Computed values

According to DFT (r2SCAN), YRhBi (Pnma) has a calculated band gap of 0.0 eV.
According to DFT (r2SCAN), PbB₂SnO₆ (R3̄) has a volume of 12 Å3/atom.